tetragonal Cd₂GeS₄ (space group I4̄2m, tetragonal) | r2SCAN+rVV10 | magnetic moment: 0.00 μB/formula unit
rhombohedral BaMn₆CoO₁₂ (space group R3̄, rhombohedral) | PBE+U (remark: another spin order may be lower) | magnetic moment: 25.0 μB/formula unit
tetragonal Rb₂KNbOF₅ (space group I4mm, tetragonal) | DFT-r2SCAN | net magnetic moment per f.u.: 1.0 μ_B
tetragonal CuZn₂AlTe₄ (space group I4̄2m, tetragonal) | DFT-r2SCAN | net moment: 0.00 μB/formula unit
hexagonal Ru₃B₄ (space group P6₃/mmc, hexagonal) | DFT-r2SCAN | total spin moment: 0.00 μB per formula unit
hexagonal CsZnSb (space group P6₃/mmc, hexagonal) | DFT-r2SCAN | total magnetic moment: 0.00 μB per formula unit
hexagonal Ba₃(BO₃)As (space group P6₃/mmc, hexagonal) | DFT-r2SCAN | magnetic moment: 0.00 μB/formula unit
monoclinic Pu₂HCl₃ (space group C2/m, monoclinic) | DFT-r2SCAN | magnetic moment: 12.0 μB per formula unit
cubic CuMg₃O₄ (space group Pm3̄m, cubic) | DFT-r2SCAN (remark: the magnetic order is undecided) | total spin moment per formula unit: 0.00 μB
tetragonal CuNiPd₂Te₂ (space group P4̄m2, tetragonal) | DFT-r2SCAN | magnetic moment per formula unit: 0.00 μB
monoclinic Zn₄BiSb₇ (space group P2₁, monoclinic) | r2SCAN+rVV10 | total magnetic moment: 0.00 μB/formula unit
monoclinic TmTa₅B₁₂ (space group P2/m, monoclinic) | DFT-r2SCAN (remark: 4f moments left out) | total magnetic moment: 0.00 μB/formula unit
hexagonal Th₃Ru₂Al₄ (space group P6̄2m, hexagonal) | DFT-r2SCAN | net moment: 0.00 μB/formula unit
tetragonal Ta₂Os (space group P4/nmm, tetragonal) | DFT-r2SCAN | magnetic moment per formula unit: 0.00 μB
tetragonal NbCo₃Ni₂ (space group P4/mmm, tetragonal) | MS2 (remark: another spin order may be lower) | total magnetic moment: 5.80 μB per formula unit
Pb3O4 (space group Pbam) | r2SCAN+rVV10 | magnetic moment: 0.00 μB/formula unit